CdBi<sub>3</sub> [#229]; r2SCAN+rVV10; unit cell volume 250.3 Å³; number of formula units Z 2
lithium telluride [#227]; DFT (r2SCAN); unit cell volume (Z = 24) 1836 Å³
Ga<sub>13</sub>C<sub>2</sub> [#166]; hybrid DFT (HSE06); unit cell volume (hexagonal axes, Z = 3) 888.7 Å³; volume per atom 19.75 Å³
rock-salt lead(II) selenide [#225]; DFT (PBE); unit cell volume 242.4 Å³; number of atoms in the cell 8
ordered CuIn<sub>0.5</sub>Al<sub>0.5</sub>O<sub>2</sub> [#12]; SevenNet-0 (machine-learned potential); volume of the unit cell 196.2 Å³; number of atoms in the cell 16
Cd3Al3Bi3SeS2 [Cm]; DFT (LDA); unit cell volume 669.1 Å³; number of atoms in the cell 24; volume per atom 27.88 Å³
TbCoGa<sub>5</sub> [#123]; DFT (PBE); unit cell volume 122.0 Å³; number of atoms in the cell 7
Ti<sub>2</sub>PdZn<sub>5</sub> [#139]; DFT (r2SCAN); volume of the unit cell (Z = 2) 233.6 Å³
stannic oxide [#180]; DFT (PBEsol); unit-cell volume 204.4 Å³; number of atoms in the cell 9
Ru<sub>2</sub>Ge [#189]; DFT (r2SCAN); unit cell volume (9 atoms) 128.3 Å³
CaBi<sub>2</sub>SiO<sub>6</sub> [#146]; SevenNet-l3i5 (machine-learned potential); unit cell volume (hexagonal axes, 30 atoms) 391.8 Å³
IrRhAl<sub>2</sub> [#123]; PET-OMat-S (machine-learned potential); unit cell volume 54.38 Å³; number of formula units Z 1; volume per atom 13.60 Å³